Calculated properties

PBEsol+DMFT gives CuAgCoBr4 (I-4, no. 82) a largest long-lived d-shell local moment in the paramagnetic state of 2.901 Bohr magnetons and an instantaneous d-shell moment (maximum over sites) of 2.921 Bohr magnetons.